{"compound": "Mg2NbO3", "space_group": "C2/m, #12", "method": "DFT (r2SCAN)", "mean distance between the niobium site and the 6 closest atoms [Å]": 2.244}